Cs2PdAs2 (Cmcm, orthorhombic) | r²SCAN+rVV10 | unit cell volume: 676.8 Å³ | number of atoms in the cell: 20
TaNi3AlGa (Pmm2, orthorhombic) | MACE-MPA-0 (machine-learned potential) | unit cell volume (Z = 1): 77.30 Å³ | volume per atom: 12.88 Å³